Simulation summary

Compound	Space group	Case	Theory	Result
C4H8Br2O2Zn	P21/c	-	r2SCAN+rVV10	electron mass (at 9° from a) 0.91 m_e; electron mass (at 9° from the normal to the ab plane) 1.2 m_e; electron mass (along b) 1.5 m_e
film of WSe$_2$(0001) on BP(110), coincidence cell 3	-	-	r2SCAN+rVV10 with HSE06 band edges	valence offset (film less substrate) 0.970 eV; conduction offset (film less substrate) 0.435 eV
monoclinic Ag$_4$PdBa$_7$	Cm, #8	-	DFT (r2SCAN)	elastic constant (C44) 5.8 GPa; elastic constant (C55) 5.2 GPa; elastic constant (C66) 12.9 GPa; elastic constant (C15) -0.5 GPa; elastic constant (C25) -0.3 GPa; elastic constant (C35) 1.9 GPa
tetragonal InAgGeTe$_4$	I$\bar{4}$, #82	hole carriers	HSE06 + SOC	Seebeck coefficient at 600 K (doping 1e+18 per cm³) 545 μV/K; Seebeck coefficient at 600 K (doping 1e+19 per cm³) 351 μV/K; Seebeck coefficient at 600 K (doping 1e+20 per cm³) 178 μV/K; Seebeck coefficient at 600 K (doping 1e+21 per cm³) 66 μV/K